{"compound": "LaYO₂F₂", "space_group": "P4mm", "method": "PBEsol", "remark": "doubtful: the cell and its end members may not have kept one structure", "formation energy referenced to the P4/nmm phases of YOF and LaOF [meV atom⁻¹]": 25.12}